According to DFT (PBEsol), WMoGe4 (C2/m) has a λe-ph of 0.295 and an electron MFP at 300 K of 9.404 nm.